Y12Ni6Pt [Im-3]
functional: r2SCAN
Fermi-level DOS projected onto Y 4d orbitals (per eV per Y atom): 0.98
Fermi-level DOS projected onto Ni 3d orbitals (per eV per Ni atom): 0.44
Fermi-level DOS projected onto Pt 5d orbitals (per eV per Pt atom): 0.097

D023-Al3V
functional: r2SCAN
Fermi-level DOS projected onto V 3d orbitals (per eV per V atom): 1.33
Fermi-level DOS projected onto Al 3p orbitals (per eV per Al atom): 0.13

Bi3TiCa [Pbcm]
functional: r2SCAN+rVV10
Fermi-level DOS projected onto Ca 3d orbitals (per eV per Ca atom): 0.27
Fermi-level DOS projected onto Ti 3d orbitals (per eV per Ti atom): 0.81
Fermi-level DOS projected onto Bi 6s orbitals (per eV per Bi atom): 0.024
Fermi-level DOS projected onto Bi 6p orbitals (per eV per Bi atom): 0.36

Mo3Ta4Ti4 [C2/m]
functional: r2SCAN
Fermi-level DOS projected onto Ti 3d orbitals (per eV per Ti atom): 1.14
Fermi-level DOS projected onto Ta 5d orbitals (per eV per Ta atom): 0.79
Fermi-level DOS projected onto Mo 4d orbitals (per eV per Mo atom): 0.44

Ni8InSn2 [Immm]
functional: r2SCAN
Fermi-level DOS projected onto Ni 3d orbitals (per eV per Ni atom): 0.83
Fermi-level DOS projected onto In 5s orbitals (per eV per In atom): 0.066
Fermi-level DOS projected onto In 5p orbitals (per eV per In atom): 0.17
Fermi-level DOS projected onto Sn 5s orbitals (per eV per Sn atom): 0.046
Fermi-level DOS projected onto Sn 5p orbitals (per eV per Sn atom): 0.26

ZnMn2 [I4/mmm]
functional: r2SCAN
Fermi-level DOS projected onto Mn 3d orbitals (per eV per Mn atom): 0.61
Fermi-level DOS projected onto Zn 3d orbitals (per eV per Zn atom): 0.012

Rh2SrH7 [Cmmm]
functional: r2SCAN
Fermi-level DOS projected onto Sr 4d orbitals (per eV per Sr atom): 0.073
Fermi-level DOS projected onto Rh 4d orbitals (per eV per Rh atom): 0.22
Fermi-level DOS projected onto H 1s orbitals (per eV per H atom): 0.029

Fe4MnSi3 [Amm2]
functional: r2SCAN
Fermi-level DOS projected onto Mn 3d orbitals (per eV per Mn atom): 0.45
Fermi-level DOS projected onto Fe 3d orbitals (per eV per Fe atom): 0.90
Fermi-level DOS projected onto Si 3p orbitals (per eV per Si atom): 0.14

Al2La2I [P63/mmc]
functional: r2SCAN+rVV10
Fermi-level DOS projected onto La 5d orbitals (per eV per La atom): 0.67
Fermi-level DOS projected onto La 4f orbitals (per eV per La atom): 0.054
Fermi-level DOS projected onto Al 3p orbitals (per eV per Al atom): 0.11
Fermi-level DOS projected onto I 5p orbitals (per eV per I atom): 0.026

CaTa6C3S6 [C2/m]
functional: r2SCAN
Fermi-level DOS projected onto Ca 3d orbitals (per eV per Ca atom): 0.069
Fermi-level DOS projected onto Ta 5d orbitals (per eV per Ta atom): 0.43
Fermi-level DOS projected onto C 2p orbitals (per eV per C atom): 0.052
Fermi-level DOS projected onto S 3p orbitals (per eV per S atom): 0.12

InAgRhMg [F-43m]
functional: r2SCAN
Fermi-level DOS projected onto Rh 4d orbitals (per eV per Rh atom): 0.73
Fermi-level DOS projected onto Ag 4d orbitals (per eV per Ag atom): 0.061
Fermi-level DOS projected onto In 5s orbitals (per eV per In atom): 0.071
Fermi-level DOS projected onto In 5p orbitals (per eV per In atom): 0.52

SrBaSb4 [Pm]
functional: r2SCAN+rVV10
Fermi-level DOS projected onto Ba 5d orbitals (per eV per Ba atom): 0.035
Fermi-level DOS projected onto Sr 4d orbitals (per eV per Sr atom): 0.024
Fermi-level DOS projected onto Sb 5s orbitals (per eV per Sb atom): 0.006
Fermi-level DOS projected onto Sb 5p orbitals (per eV per Sb atom): 0.064

Rh5PtZn6 [Cmmm]
functional: r2SCAN
Fermi-level DOS projected onto Rh 4d orbitals (per eV per Rh atom): 0.65
Fermi-level DOS projected onto Pt 5d orbitals (per eV per Pt atom): 0.25
Fermi-level DOS projected onto Zn 3d orbitals (per eV per Zn atom): 0.018

MnWB [Pnma]
functional: r2SCAN
Fermi-level DOS projected onto W 5d orbitals (per eV per W atom): 0.32
Fermi-level DOS projected onto Mn 3d orbitals (per eV per Mn atom): 0.47
Fermi-level DOS projected onto B 2p orbitals (per eV per B atom): 0.080

ZnIr3La2Sb4 [P-4m2]
functional: r2SCAN
Fermi-level DOS projected onto La 5d orbitals (per eV per La atom): 0.58
Fermi-level DOS projected onto La 4f orbitals (per eV per La atom): 0.12
Fermi-level DOS projected onto Ir 5d orbitals (per eV per Ir atom): 0.41
Fermi-level DOS projected onto Zn 3d orbitals (per eV per Zn atom): 0.010
Fermi-level DOS projected onto Sb 5s orbitals (per eV per Sb atom): 0.046
Fermi-level DOS projected onto Sb 5p orbitals (per eV per Sb atom): 0.26

Sm8CrTe13Cl [Cmc21]
functional: r2SCAN+rVV10
Fermi-level DOS projected onto Sm 5d orbitals (per eV per Sm atom): 0.028
Fermi-level DOS projected onto Cr 3d orbitals (per eV per Cr atom): 0.009
Fermi-level DOS projected onto Te 5s orbitals (per eV per Te atom): 0.001
Fermi-level DOS projected onto Te 5p orbitals (per eV per Te atom): 0.065
Fermi-level DOS projected onto Cl 3p orbitals (per eV per Cl atom): 0.003

Zn2UCeSb2O2 [P4mm]
functional: r2SCAN
Fermi-level DOS projected onto Ce 5d orbitals (per eV per Ce atom): 0.019
Fermi-level DOS projected onto Ce 4f orbitals (per eV per Ce atom): 0.053
Fermi-level DOS projected onto U 6d orbitals (per eV per U atom): 0.036
Fermi-level DOS projected onto U 5f orbitals (per eV per U atom): 0.31
Fermi-level DOS projected onto Zn 3d orbitals (per eV per Zn atom): 0.00
Fermi-level DOS projected onto Sb 5s orbitals (per eV per Sb atom): 0.00

Al2InAu4La [R-3m]
functional: r2SCAN
Fermi-level DOS projected onto La 5d orbitals (per eV per La atom): 0.52
Fermi-level DOS projected onto La 4f orbitals (per eV per La atom): 0.080
Fermi-level DOS projected onto Au 5d orbitals (per eV per Au atom): 0.063
Fermi-level DOS projected onto In 5s orbitals (per eV per In atom): 0.057
Fermi-level DOS projected onto In 5p orbitals (per eV per In atom): 0.33
Fermi-level DOS projected onto Al 3p orbitals (per eV per Al atom): 0.36

Ti3TaW [C2/m]
functional: r2SCAN
Fermi-level DOS projected onto Ti 3d orbitals (per eV per Ti atom): 1.27
Fermi-level DOS projected onto Ta 5d orbitals (per eV per Ta atom): 0.80
Fermi-level DOS projected onto W 5d orbitals (per eV per W atom): 0.53

Ga3Cu2Ca3 [Cmcm]
functional: r2SCAN
Fermi-level DOS projected onto Ca 3d orbitals (per eV per Ca atom): 0.48
Fermi-level DOS projected onto Cu 3d orbitals (per eV per Cu atom): 0.12
Fermi-level DOS projected onto Ga 4s orbitals (per eV per Ga atom): 0.034
Fermi-level DOS projected onto Ga 4p orbitals (per eV per Ga atom): 0.78

InZnIr2 [Fm-3m]
functional: r2SCAN
Fermi-level DOS projected onto Ir 5d orbitals (per eV per Ir atom): 0.35
Fermi-level DOS projected onto Zn 3d orbitals (per eV per Zn atom): 0.013
Fermi-level DOS projected onto In 5s orbitals (per eV per In atom): 0.022
Fermi-level DOS projected onto In 5p orbitals (per eV per In atom): 0.13

Nb6RhSb [Pm-3]
functional: r2SCAN
Fermi-level DOS projected onto Nb 4d orbitals (per eV per Nb atom): 1.33
Fermi-level DOS projected onto Rh 4d orbitals (per eV per Rh atom): 1.08
Fermi-level DOS projected onto Sb 5s orbitals (per eV per Sb atom): 0.042
Fermi-level DOS projected onto Sb 5p orbitals (per eV per Sb atom): 0.28

MgIrAl5 [P4/mmm]
functional: r2SCAN
Fermi-level DOS projected onto Ir 5d orbitals (per eV per Ir atom): 0.32
Fermi-level DOS projected onto Al 3p orbitals (per eV per Al atom): 0.20

Cu5LiF12 [Cmmm]
functional: r2SCAN
Fermi-level DOS projected onto Cu 3d orbitals (per eV per Cu atom): 0.76
Fermi-level DOS projected onto F 2p orbitals (per eV per F atom): 0.10

Hf3MoMn8 [P1]
functional: r2SCAN
Fermi-level DOS projected onto Hf 5d orbitals (per eV per Hf atom): 0.70
Fermi-level DOS projected onto Mo 4d orbitals (per eV per Mo atom): 1.16
Fermi-level DOS projected onto Mn 3d orbitals (per eV per Mn atom): 0.56

AgY6Te5 [C2/m]
functional: r2SCAN+rVV10
Fermi-level DOS projected onto Ag 4d orbitals (per eV per Ag atom): 0.055
Fermi-level DOS projected onto Y 4d orbitals (per eV per Y atom): 0.56
Fermi-level DOS projected onto Te 5s orbitals (per eV per Te atom): 0.004
Fermi-level DOS projected onto Te 5p orbitals (per eV per Te atom): 0.069

AlGaPd2Ba2 [Ibam]
functional: r2SCAN+rVV10
Fermi-level DOS projected onto Ba 5d orbitals (per eV per Ba atom): 0.78
Fermi-level DOS projected onto Pd 4d orbitals (per eV per Pd atom): 0.23
Fermi-level DOS projected onto Ga 4s orbitals (per eV per Ga atom): 0.074
Fermi-level DOS projected onto Ga 4p orbitals (per eV per Ga atom): 0.59
Fermi-level DOS projected onto Al 3p orbitals (per eV per Al atom): 0.53

Zn6PdIr [Pmm2]
functional: r2SCAN
Fermi-level DOS projected onto Ir 5d orbitals (per eV per Ir atom): 0.51
Fermi-level DOS projected onto Pd 4d orbitals (per eV per Pd atom): 0.16
Fermi-level DOS projected onto Zn 3d orbitals (per eV per Zn atom): 0.008

NpAg3Se4 [C2/m]
functional: r2SCAN
Fermi-level DOS projected onto Ag 4d orbitals (per eV per Ag atom): 0.17
Fermi-level DOS projected onto Np 6d orbitals (per eV per Np atom): 0.058
Fermi-level DOS projected onto Np 5f orbitals (per eV per Np atom): 0.30
Fermi-level DOS projected onto Se 4p orbitals (per eV per Se atom): 0.42

Ca8Rh3Pt2 [Cmmm]
functional: r2SCAN
Fermi-level DOS projected onto Ca 3d orbitals (per eV per Ca atom): 0.38
Fermi-level DOS projected onto Rh 4d orbitals (per eV per Rh atom): 0.46
Fermi-level DOS projected onto Pt 5d orbitals (per eV per Pt atom): 0.069

CoRuP [P4/nmm]
functional: r2SCAN
Fermi-level DOS projected onto Co 3d orbitals (per eV per Co atom): 0.34
Fermi-level DOS projected onto Ru 4d orbitals (per eV per Ru atom): 0.42
Fermi-level DOS projected onto P 3p orbitals (per eV per P atom): 0.073

BiRhBaAs [P4/nmm]
functional: r2SCAN+rVV10
Fermi-level DOS projected onto Ba 5d orbitals (per eV per Ba atom): 0.60
Fermi-level DOS projected onto Rh 4d orbitals (per eV per Rh atom): 0.84
Fermi-level DOS projected onto Bi 6s orbitals (per eV per Bi atom): 0.018
Fermi-level DOS projected onto Bi 6p orbitals (per eV per Bi atom): 0.41
Fermi-level DOS projected onto As 4s orbitals (per eV per As atom): 0.010
Fermi-level DOS projected onto As 4p orbitals (per eV per As atom): 0.48